Calculated properties

crystal	space group	method	result
Ca3InTeI5	R3m	optB86b-vdW	cell volume V (hexagonal axes, 30 atoms) 1161 Å³
RbNi2P2	I4/mmm, #139	PBE	cell volume V 201.5 Å³; number of atoms in the cell 10
Li4SnS4	Fmm2, #42	PBEsol	cell volume V (36 atoms) 702.0 Å³; volume per atom 19.50 Å³
Au2InGaTe4	I-42m, #121	PBEsol	cell volume V 497.3 Å³; number of formula units Z 2
Bi4Se4ICl3	Cm	PET-MAD-S 1.6+D3(BJ) (machine-learned potential)	cell volume V (24 atoms) 745.8 Å³
CuIn3Si2	P1, #1	r²SCAN	cell volume V (72 atoms) 1580 Å³; volume per atom 21.94 Å³
Cu6ZnGe	P-6m2	r²SCAN	cell volume V (8 atoms) 96.72 Å³; volume per atom 12.09 Å³
BaInGe	C2/m, #12	r²SCAN	cell volume V (Z = 4) 358.0 Å³
LaAgMgSe3	R3m, #160	r2SCAN+rVV10	cell volume V (hexagonal axes, Z = 3) 496.8 Å³
Cr5W	C2/m, #12	PBEsol	cell volume V (Z = 2) 143.9 Å³
Mg2CdZnSe3S	Amm2, #38	PBEsol	cell volume V (16 atoms) 396.3 Å³
Ge2InTaO6	P4/mmm, #123	PBE	cell volume V 135.4 Å³; number of formula units Z 1; volume per atom 13.54 Å³
hexagonal close-packed Zr	-	r²SCAN	cell volume V 47.03 Å³; number of atoms in the cell 2
BaCu4As2	R-3m, #166	OFR2	cell volume V (hexagonal axes, Z = 3) 366.4 Å³
cubic NaTaO3	Pm-3m	LDA	cell volume V 60.19 Å³; number of atoms in the cell 5
NaLiNb2N4	P2/m, #10	PBEsol	cell volume V 88.81 Å³; number of formula units Z 1